Simulation summary

Task: estimate the r2SCAN meta-GGA result for Ag1 Al2 Cu1 Te4 (Ama2).
Answer: unit cell volume 936.5 Å³ and number of formula units Z 4

Q: What does PET-OMAD-S (machine-learned potential) give for KLiAg6Se4 (Cm)?
A: The volume of the conventional unit cell is 540.9 Å³ and the number of formula units Z is 2.

Task: estimate the B3LYP result for Au2 Lu1 (I4/mmm).
Answer: volume of the conventional unit cell 126.5 Å³, number of formula units Z 2 and volume per atom 21.09 Å³

Q: What does r2SCAN+U give for Cu1 Mg1 Ni1 O3 (Cm)?
A: The cell volume (12 atoms) is 113.6 Å³.

Q: What does r2SCAN+rVV10 give for As2 Ba3 P1 (P-62m)?
A: The volume of the unit cell (12 atoms) is 417.1 Å³.

Task: estimate the HSE06 hybrid DFT result for Br6 Na3 Sc1 (P21/c).
Answer: conventional cell volume (Z = 2) 574.8 Å³

Q: What does HSE06+D3 give for Cu2 I4 Pd1 (I4/m)?
A: The conventional cell volume (14 atoms) is 394.4 Å³.

Task: estimate the PBE+D3(BJ) result for Ga1 P1 (P-6m2).
Answer: volume of the unit cell (2 atoms) 34.40 Å³

Q: What does r2SCAN meta-GGA give for ZnPS3 (P42)?
A: The unit cell volume (Z = 4) is 570.2 Å³.

Task: estimate the DFT (PBE) result for Tm4Ni2InGe4 (C2/m).
Answer: unit cell volume 425.9 Å³, number of formula units Z 2 and volume per atom 19.36 Å³

Task: estimate the DFT (PBEsol) result for Bi1 Ti3 (P63/mmc).
Answer: cell volume V 144.2 Å³, number of formula units Z 2 and volume per atom 18.02 Å³

Q: What does Stillinger-Weber (force field) give for CdHg3ZnTe5 (R3m)?
A: The conventional cell volume (hexagonal axes) is 977.0 Å³ and the number of atoms in the cell is 30.

Task: estimate the DFT (PBEsol) result for Ge2 Sb1 Tl1 (I-42d).
Answer: cell volume V 477.2 Å³ and number of formula units Z 4

Q: What does DFT (PBE) give for Nb6 Rh1 Sb1 (Pm-3)?
A: The conventional cell volume is 143.3 Å³, the number of atoms in the cell is 8 and the volume per atom is 17.91 Å³.

Task: estimate the r2SCAN meta-GGA result for Al1 Cr1 Lu2 O6 (P4/mmm) (remark: not the ground state).
Answer: conventional cell volume 102.5 Å³ and number of atoms in the cell 10

Q: What does r2SCAN meta-GGA give for Ge3Pb3C2 (Cm)?
A: The unit-cell volume (Z = 2) is 349.7 Å³ and the volume per atom is 21.85 Å³.

Task: estimate the r2SCAN meta-GGA result for Co1 Cu4 (C2/m).
Answer: unit cell volume (10 atoms) 113.5 Å³

Task: estimate the r2SCAN meta-GGA result for Mo1 N1 Ti1 (Pmn21).
Answer: volume of the unit cell 71.98 Å³ and number of atoms in the cell 6

Q: What does r2SCAN+D3 give for delafossite AgInO2 (R-3m)?
A: The volume of the conventional unit cell (hexagonal axes) is 175.1 Å³ and the number of atoms in the cell is 12.

Q: What does r2SCAN meta-GGA give for Ir2NiCuAl2 (P4mm)?
A: The unit-cell volume is 152.4 Å³ and the number of atoms in the cell is 12.

Q: What does vdW-DF-cx give for 3R-MoTe2?
A: The unit cell volume (hexagonal axes, 9 atoms) is 223.5 Å³ and the volume per atom is 24.83 Å³.

Q: What does PBE+D3(BJ) give for Bi2Sb6SeSTe10 (Pm)?
A: The unit-cell volume (20 atoms) is 615.1 Å³ and the volume per atom is 30.75 Å³.

Q: What does r2SCAN+rVV10 give for Ni1 O15 V9 (P-1)?
A: The unit cell volume is 491.0 Å³, the number of atoms in the cell is 50 and the volume per atom is 9.820 Å³.

Q: What does PET-OMat-S (machine-learned potential) give for InSnBi (I4mm)?
A: The volume of the unit cell (6 atoms) is 177.1 Å³ and the volume per atom is 29.51 Å³.